DFT results

When Cu3PSe4 (copper selenophosphate) (P-43m) is calculated with r2SCAN meta-GGA, the Cu 3d partial density of states at the Fermi level per eV per Cu atom is 0.25, the P 3p partial density of states at the Fermi level per eV per P atom is 0.041 and the Se 4p partial density of states at the Fermi level per eV per Se atom is 0.27.